First-principles data

Nb14VMo in #123
functional: DFT-r2SCAN
log moment slope with log volume: 2.40
hydrostatic bulk modulus: 174 GPa